Calculated properties

According to r2SCAN and r2SCAN+rVV10, LiAsF6·3H2O [P63mc] (remark: signs depend on the cell's orientation) has an electronic contribution to the Pockels coefficient r33 of 0.53 pm/V, an electronic contribution to the Pockels coefficient r13 of 0.17 pm/V and an electronic contribution to the Pockels coefficient r51 of 0.18 pm/V.

At the r²SCAN level, monoclinic MgAl6O10 [Cm] (remark: signs depend on the cell's orientation) shows an electronic contribution to the Pockels coefficient r33 of -0.03 pm/V, an electronic contribution to the Pockels coefficient r13 of -0.01 pm/V, an electronic contribution to the Pockels coefficient r23 of 0.00 pm/V, an electronic contribution to the Pockels coefficient r11 of 0.00 pm/V, an electronic contribution to the Pockels coefficient r31 of -0.01 pm/V and an electronic contribution to the Pockels coefficient r51 of -0.01 pm/V.

At the r2SCAN and r2SCAN+rVV10 level, cubic Mg3CdTe4 [P-43m] (remark: signs depend on the cell's orientation) shows an electronic contribution to the Pockels coefficient r41 of -2.40 pm/V.

At the r2SCAN and r2SCAN+rVV10 level, tetragonal ZnIn2Se4 [P-42m] (remark: signs depend on the cell's orientation) shows an electronic contribution to the Pockels coefficient r41 of -3.44 pm/V and an electronic contribution to the Pockels coefficient r63 of -3.43 pm/V.

At the r²SCAN level, LN-type ZnTiO3 (remark: signs depend on the cell's orientation) shows an electronic contribution to the Pockels coefficient r33 of 3.96 pm/V, an electronic contribution to the Pockels coefficient r51 of 0.03 pm/V, an electronic contribution to the Pockels coefficient r13 of 0.03 pm/V and an electronic contribution to the Pockels coefficient r22 of -0.03 pm/V.

At the r²SCAN level, KZn2(BO3)Br2 [R32] (remark: signs depend on the cell's orientation) shows an electronic contribution to the Pockels coefficient r11 of 0.41 pm/V and an electronic contribution to the Pockels coefficient r41 of 0.00 pm/V.

According to r²SCAN, orthorhombic Ca2ScGaS5 [Cmc21] (remark: signs depend on the cell's orientation) has an electronic contribution to the Pockels coefficient r42 of -0.65 pm/V, an electronic contribution to the Pockels coefficient r13 of 0.77 pm/V, an electronic contribution to the Pockels coefficient r51 of 0.81 pm/V, an electronic contribution to the Pockels coefficient r23 of -0.66 pm/V and an electronic contribution to the Pockels coefficient r33 of -0.19 pm/V.

According to r²SCAN, AuSiAs [C2] (remark: signs depend on the cell's orientation) has an electronic contribution to the Pockels coefficient r32 of 2.31 pm/V, an electronic contribution to the Pockels coefficient r43 of 2.01 pm/V, an electronic contribution to the Pockels coefficient r12 of -1.66 pm/V, an electronic contribution to the Pockels coefficient r61 of -1.16 pm/V, an electronic contribution to the Pockels coefficient r41 of -0.55 pm/V and an electronic contribution to the Pockels coefficient r63 of 0.26 pm/V.

According to r2SCAN and r2SCAN+rVV10, trigonal GaSiPS [P3m1] (remark: signs depend on the cell's orientation) has an electronic contribution to the Pockels coefficient r33 of 1.40 pm/V, an electronic contribution to the Pockels coefficient r51 of -0.33 pm/V, an electronic contribution to the Pockels coefficient r22 of -0.47 pm/V and an electronic contribution to the Pockels coefficient r13 of -0.22 pm/V.

At the r2SCAN and r2SCAN+rVV10 level, tetragonal MgAl2Te4 [I-4] (remark: signs depend on the cell's orientation) shows an electronic contribution to the Pockels coefficient r41 of -2.67 pm/V, an electronic contribution to the Pockels coefficient r63 of -2.76 pm/V, an electronic contribution to the Pockels coefficient r13 of 0.70 pm/V and an electronic contribution to the Pockels coefficient r51 of 0.68 pm/V.

According to r²SCAN, tetragonal Zn2SeS [P-4m2] (remark: signs depend on the cell's orientation) has an electronic contribution to the Pockels coefficient r51 of -1.73 pm/V and an electronic contribution to the Pockels coefficient r13 of -1.73 pm/V.

At the r²SCAN level, orthorhombic Ag2GeSeS2 [Cmc21] (remark: signs depend on the cell's orientation) shows an electronic contribution to the Pockels coefficient r33 of -3.33 pm/V, an electronic contribution to the Pockels coefficient r51 of 2.45 pm/V, an electronic contribution to the Pockels coefficient r13 of 2.96 pm/V, an electronic contribution to the Pockels coefficient r23 of 2.25 pm/V and an electronic contribution to the Pockels coefficient r42 of 2.01 pm/V.

According to r²SCAN, tetragonal SrSnN2 [I-42d] (remark: signs depend on the cell's orientation) has an electronic contribution to the Pockels coefficient r63 of -1.10 pm/V and an electronic contribution to the Pockels coefficient r41 of -1.16 pm/V.

At the r²SCAN level, δ-TaON (remark: signs depend on the cell's orientation) shows an electronic contribution to the Pockels coefficient r13 of -2.41 pm/V, an electronic contribution to the Pockels coefficient r51 of -2.52 pm/V and an electronic contribution to the Pockels coefficient r33 of 1.30 pm/V.

At the r²SCAN level, orthorhombic Ca2Ga2O5 [Ima2] (remark: signs depend on the cell's orientation) shows an electronic contribution to the Pockels coefficient r33 of -0.26 pm/V, an electronic contribution to the Pockels coefficient r13 of 0.36 pm/V, an electronic contribution to the Pockels coefficient r51 of 0.37 pm/V, an electronic contribution to the Pockels coefficient r23 of 0.19 pm/V and an electronic contribution to the Pockels coefficient r42 of 0.19 pm/V.

According to r2SCAN and r2SCAN+rVV10, orthorhombic Ga2Se3 [Imm2] (remark: signs depend on the cell's orientation) has an electronic contribution to the Pockels coefficient r51 of 3.87 pm/V, an electronic contribution to the Pockels coefficient r13 of 3.79 pm/V, an electronic contribution to the Pockels coefficient r42 of -3.05 pm/V, an electronic contribution to the Pockels coefficient r23 of -2.97 pm/V and an electronic contribution to the Pockels coefficient r33 of 1.84 pm/V.

According to r²SCAN, rhombohedral Ga3O3(PO4) [R3m] (remark: signs depend on the cell's orientation) has an electronic contribution to the Pockels coefficient r13 of 0.10 pm/V, an electronic contribution to the Pockels coefficient r51 of 0.10 pm/V, an electronic contribution to the Pockels coefficient r22 of 0.05 pm/V and an electronic contribution to the Pockels coefficient r33 of -0.11 pm/V.

According to r2SCAN and r2SCAN+rVV10, orthorhombic Mg2CdSeS2 [Cmc21] (remark: signs depend on the cell's orientation) has an electronic contribution to the Pockels coefficient r42 of 0.54 pm/V, an electronic contribution to the Pockels coefficient r23 of 0.55 pm/V, an electronic contribution to the Pockels coefficient r33 of -0.87 pm/V, an electronic contribution to the Pockels coefficient r51 of 0.48 pm/V and an electronic contribution to the Pockels coefficient r13 of 0.49 pm/V.

According to r²SCAN, tetragonal AgMgAsO4 [I-4] (remark: signs depend on the cell's orientation) has an electronic contribution to the Pockels coefficient r13 of 0.24 pm/V, an electronic contribution to the Pockels coefficient r51 of 0.24 pm/V, an electronic contribution to the Pockels coefficient r63 of -0.31 pm/V and an electronic contribution to the Pockels coefficient r41 of -0.31 pm/V.

According to r²SCAN, trigonal LaPdSbO6 [P312] (remark: signs depend on the cell's orientation) has an electronic contribution to the Pockels coefficient r22 of -1.56 pm/V and an electronic contribution to the Pockels coefficient r41 of 0.00 pm/V.

According to r²SCAN, monoclinic Ru2SeS3 [P21] (remark: signs depend on the cell's orientation) has an electronic contribution to the Pockels coefficient r32 of -0.13 pm/V, an electronic contribution to the Pockels coefficient r12 of -0.09 pm/V, an electronic contribution to the Pockels coefficient r43 of -0.13 pm/V, an electronic contribution to the Pockels coefficient r61 of -0.10 pm/V, an electronic contribution to the Pockels coefficient r52 of 0.08 pm/V and an electronic contribution to the Pockels coefficient r41 of 0.08 pm/V.

According to r²SCAN, MgZn2O3 [Cc] (remark: signs depend on the cell's orientation) has an electronic contribution to the Pockels coefficient r33 of -1.91 pm/V, an electronic contribution to the Pockels coefficient r11 of 1.25 pm/V, an electronic contribution to the Pockels coefficient r62 of -1.28 pm/V, an electronic contribution to the Pockels coefficient r21 of -1.29 pm/V, an electronic contribution to the Pockels coefficient r13 of 0.91 pm/V and an electronic contribution to the Pockels coefficient r51 of 0.91 pm/V.

According to r²SCAN, α-Zn3(BO3)(PO4) (remark: signs depend on the cell's orientation) has an electronic contribution to the Pockels coefficient r62 of -0.08 pm/V, an electronic contribution to the Pockels coefficient r31 of -0.26 pm/V, an electronic contribution to the Pockels coefficient r53 of -0.26 pm/V, an electronic contribution to the Pockels coefficient r23 of -0.08 pm/V, an electronic contribution to the Pockels coefficient r11 of 0.32 pm/V and an electronic contribution to the Pockels coefficient r33 of 0.09 pm/V.

At the r²SCAN level, monoclinic Ca4SmO(BO3)3 [Cm] (remark: signs depend on the cell's orientation) shows an electronic contribution to the Pockels coefficient r42 of -0.53 pm/V, an electronic contribution to the Pockels coefficient r62 of -0.77 pm/V, an electronic contribution to the Pockels coefficient r31 of 0.49 pm/V, an electronic contribution to the Pockels coefficient r33 of 0.34 pm/V, an electronic contribution to the Pockels coefficient r21 of -0.77 pm/V and an electronic contribution to the Pockels coefficient r53 of 0.48 pm/V.

At the r2SCAN and r2SCAN+rVV10 level, trigonal AlSiAsS [P3m1] (remark: signs depend on the cell's orientation) shows an electronic contribution to the Pockels coefficient r33 of 2.40 pm/V, an electronic contribution to the Pockels coefficient r51 of -0.82 pm/V, an electronic contribution to the Pockels coefficient r22 of -0.88 pm/V and an electronic contribution to the Pockels coefficient r13 of -0.53 pm/V.

At the r²SCAN level, cubic HfAuAl [F-43m] (remark: signs depend on the cell's orientation) shows an electronic contribution to the Pockels coefficient r41 of 2.64 pm/V.